Calculated properties

r2SCAN + spin-orbit coupling run on ZnPtTeO6 in P-31c, electrons finished: Seebeck coefficient at 900 K (doping 1e+18 per cm³) = -561 μV/K, Seebeck coefficient at 900 K (doping 1e+19 per cm³) = -367 μV/K, Seebeck coefficient at 900 K (doping 1e+20 per cm³) = -202 μV/K, Seebeck coefficient at 900 K (doping 1e+21 per cm³) = -108 μV/K